Simulation summary

DFT-r2SCAN run on HfSiCSn in Pmm2, orthorhombic finished: cell volume V (Z = 2) = 150.6 Å³
DFT-r2SCAN run on CaZnFe4O8 in R3m, rhombohedral finished: volume of the conventional unit cell (hexagonal axes) = 470.4 Å³, number of formula units Z = 3
DFT (LDA) run on AlMoIrRh in Pmmm, orthorhombic finished: unit cell volume (4 atoms) = 56.06 Å³, volume per atom = 14.02 Å³
DFT-r2SCAN run on TiSi (titanium monosilicide) in Cmmm, orthorhombic finished: cell volume (4 atoms) = 57.63 Å³
PBE+D3(BJ) run on AuBiCl4 in Cmmm, orthorhombic finished: unit cell volume (Z = 2) = 345.2 Å³
vdW-DF2 run on AuF2 (gold difluoride) in Cmce, orthorhombic finished: unit-cell volume (12 atoms) = 191.6 Å³
DFT-r2SCAN run on KAgBa2Sb2 in P-6m2, hexagonal finished: conventional cell volume = 434.5 Å³, number of atoms in the cell = 12
DFT-PBEsol run on Au3Bi2PS6 in P-3m1, trigonal finished: unit cell volume (Z = 1) = 236.5 Å³, volume per atom = 19.71 Å³
r2SCAN+U run on CaFeScO4 in P21/m, monoclinic finished: volume of the conventional unit cell = 314.2 Å³, number of formula units Z = 4, volume per atom = 11.22 Å³
DFT-PBEsol run on RbLiTa2O6 in Fm-3m, cubic finished: cell volume = 505.2 Å³, number of formula units Z = 4, volume per atom = 12.63 Å³
DFT-r2SCAN run on Ag2O3 (disilver trioxide) in Fdd2, orthorhombic finished: cell volume V = 499.6 Å³, number of formula units Z = 8, volume per atom = 12.49 Å³
DFT (LDA) run on CaSnTe2 in P4/mmm, tetragonal finished: unit cell volume = 122.1 Å³, number of atoms in the cell = 4
PET-MAD-S 1.6 (machine-learned potential) run on ordered Sc0.5Ga0.5N in P3m1, trigonal finished: unit cell volume = 51.51 Å³, number of atoms in the cell = 4, volume per atom = 12.88 Å³
DFT-PBEsol run on CuGe in P213, cubic finished: volume of the conventional unit cell = 116.4 Å³, number of atoms in the cell = 8, volume per atom = 14.54 Å³
DFT-PBEsol run on CdSnHg2S4 in P4/mmm, tetragonal finished: unit cell volume = 167.3 Å³, number of atoms in the cell = 8
DFT-r2SCAN run on Th3FeSb5 in P63/mcm, hexagonal finished: unit cell volume = 483.1 Å³, number of atoms in the cell = 18, volume per atom = 26.84 Å³
r2SCAN+rVV10 run on WZrTiSe6 in Cm, monoclinic finished: unit-cell volume = 404.4 Å³, number of atoms in the cell = 18, volume per atom = 22.46 Å³
r2SCAN+D3(BJ)-ATM+SOC run on Ta8Ag in I4/mmm, tetragonal finished: conventional cell volume (18 atoms) = 320.4 Å³
DFT-PBEsol run on GeSi2N4 in Imma, orthorhombic finished: cell volume (Z = 4) = 247.7 Å³
PET-MAD-S 1.6 (machine-learned potential) run on NaTl-type lithium aluminide finished: volume of the conventional unit cell = 254.3 Å³, number of formula units Z = 8
DFT-PBEsol run on MnCuGa in P63/mmc, hexagonal finished: volume of the conventional unit cell (Z = 2) = 75.95 Å³
HISS run on NbAuPd in Cmme, orthorhombic finished: unit cell volume = 199.2 Å³, number of formula units Z = 4
optB86b-vdW run on 1T-ZrSe2 in P-3m1 finished: cell volume (3 atoms) = 75.42 Å³, volume per atom = 25.14 Å³
DFT-r2SCAN run on tetragonal barium peroxide in I4/mmm, tetragonal finished: volume of the conventional unit cell (6 atoms) = 99.57 Å³